DFT results

According to r2SCAN with HSE06 band edges, a v_N center in tetragonal Li5La5Si4N12 (space group #117) (8i, frac. coords. 0.03 0.33 0.81, growth conditions minimizing the defect's E_form) has an E_form (EF at midgap) of 0.50 eV.

At the r2SCAN level, LaGaAl (space group C2/m) shows a 450 nm reflectance of 56 %, a 550 nm reflectance of 57 %, a 633 nm reflectance of 56 % and a 650 nm reflectance of 56 %.

At the r2SCAN level, trigonal CaRu2O6 (space group #162) shows a Ru 4d electron count per atom (filled states) of 5.5, a centroid of the occupied Ru 4d PDOS (E_VBM = 0) of -4.25 eV, an O 2p electron count per atom (filled states) of 4.9 and a centroid of the occupied O 2p PDOS (E_VBM = 0) of -3.41 eV.

At the r2SCAN+SOC level, tetragonal Mo5Ge3 (space group #140) shows an electronic density of states near the Fermi level (within about 0.4 eV) of 0.634 states/eV per atom.

At the r2SCAN level, a (001)-oriented tetragonal KNaLaNbO5 surface (space group #129) shows a surface formation energy of 0.62 J m-2.

According to r2SCAN+rVV10, a (10-10)-oriented hexagonal La2Al2I surface (space group #194) (terminated by a half layer of La, with Al2I beneath) has a vacuum work function of 3.11 eV.

At the r2SCAN+rVV10 level, orthorhombic Ca3AlSb3 (space group #62) (600 K) shows a frequency at 50% cumulative lattice thermal conductivity for 100 nm grains of 45 cm-1 and a frequency at 90% cumulative lattice thermal conductivity for 100 nm grains of 94 cm-1.

According to DD-RSH-CAM, a v_Si center in cubic Li2MgSi (space group #215) (remark: further charges may be stable) has a (2+/+) defect level above the top of the valence band of 0.37 eV, a (2+/+) defect level below the bottom of the conduction band of 0.07 eV, a (+/0) defect level above the top of the valence band of 0.43 eV and a (+/0) defect level below the bottom of the conduction band of 0.02 eV.

According to OFR2, cubic ScVF6 (space group #225) has a magnetization M of 0.25 Bohr magnetons per atom.

At the r2SCAN shifted to the HSE06 gap level, monoclinic Li3Cr2TiS6 (space group #12) shows a n(589 nm) at 37° from the a axis of 2.67, an index of refraction at 589 nm along a principal axis tilted 32° from b of 3.35 and a n(589 nm) at 56° from the a axis of 3.57.

According to HSE06, hexagonal V6SiO8 (space group #186) has a maximum local magnetic moment of 2.10 Bohr magnetons and a magnetization of 0.00 T.

According to r2SCAN+rVV10, glassy Si0.64Na0.27P0.09O1.64 (remark: a learned potential made the glass) has an electronic contribution to the dielectric constant of 2.20 and a static dielectric constant of 5.20.

At the r2SCAN level, monoclinic Ca3AuGe3 (space group #12) shows a Re(ε) at 633 nm of 12 and an ε2 at 633 nm of 13.

At the HSE06 with spin–orbit coupling level, GaAs/ZnSe0.75Te0.25 on GaAs(110) (remark: this method failed a lab check: barrier for electrons) shows a conduction band offset Ec(ZnSe0.75Te0.25) − Ec(GaAs) of 0.168 eV.

According to r2SCAN, Al4NP2Sb (space group Amm2) (+3% shear strain between [010] and [001]) has an electronic density of states near the Fermi level (within about 0.2 eV) of 0.126 states/eV per atom, an elastic strain energy of 3.604 meV per atom and a tangential stress of 1.964 GPa.

According to r2SCAN, trigonal Rb3Be2PaO6 (space group #164) has a conduction-band effective mass parallel to the ab plane of 1.1 mₑ and an electron effective mass along the c axis of 5.6 mₑ.

According to HSE06, tetragonal ordered CdS0.4Se0.6 (space group #119) has a calculated bandgap of 1.64 eV.

According to HSE06, rhombohedral Na2LiCu3C6 (space group #155) (at the lattice parameters of Na2LiAu3C6) has an average nearest-neighbor distance ⟨dNN⟩ of 1.752 Å and an average distance from the Cu site to its 2 nearest neighbors of 1.973 Å.

According to r2SCAN with HSE06 band edges, O on P's site in chalcopyrite Ga2AsP (space group I-42d) has a zero-phonon line (ZPL) for hole capture at q = 0 of 1.07 eV, a Franck–Condon shift for hole capture at charge 0 of 0.15 eV, a ⟨ħω⟩ (h⁺ capture, initial q = 0) of 28 meV, a lower-bound Huang-Rhys factor for capture of a hole by the defect with charge 0 of 5.2, a crossing-point barrier for nonradiative multiphonon hole capture by the center in charge state 0 of 1.43 eV and an emission peak energy for radiative hole capture in charge state 0 of 0.92 eV.

According to r2SCAN, a (101)-oriented monoclinic Na2SnO3 surface (space group #15) (O-terminated, with Na2SnO beneath) has a calculated forbidden gap width at the crystal surface of 2.86 eV.

At the r2SCAN level, the (110) surface of Mg8Cd15Zn8PdO32 (space group C2/m) shows a surface formation energy of 0.79 J m-2.

According to r2SCAN, a (211)-oriented cubic Ca3Ir4Ge4 surface (space group #217) (Ge-terminated, with 2 Ge beneath and, on the other side, CaIrGe-terminated, with 2 Ir beneath) has a mean surface energy γ of 1.34 J m-2 and a mean surface stress (fxx + fyy)/2 (tension positive) of 1.0 N/m.

At the r2SCAN level, monoclinic Ba2Cu(OH)6 (space group #14) shows a cV(298 K) of 0.524 kJ/(kg K).

At the r2SCAN level, rhombohedral Au2Ag3 (space group #166) (at the lattice parameters of Ni2Ag3) shows an average nearest-neighbor distance ⟨dNN⟩ of 2.726 Å and an average distance from the Au site to its 12 nearest neighbors of 2.753 Å.